Na(CH4ON2)Cl·H2O [C2] by r²SCAN+rVV10 and r²SCAN -> elastic tensor component C44 8.5 GPa, elastic tensor component C55 11.6 GPa, elastic tensor component C66 6.2 GPa, elastic tensor component C15 11.4 GPa, elastic tensor component C25 1.3 GPa, elastic tensor component C35 3.7 GPa
ScNi2IrB [P4/mmm] by r²SCAN -> elastic tensor component C11 327 GPa, elastic tensor component C12 120 GPa, elastic tensor component C13 104 GPa, elastic tensor component C33 470 GPa, elastic tensor component C44 35.7 GPa, elastic tensor component C66 39.6 GPa